Simulation summary

formula & symmetry & theory & magnetic polarization J [T] \\
\hline
BaSr2MnBr8 & P2/m & r2SCAN+U+rVV10 & 0.14 \\